{"formula": "CaMg4Ag", "sg": "Pmma", "xc": "r2SCAN", "width of hyperbolic range [eV]": 0.00, "mean interband ε2 from 800 to 2500 nm": 38}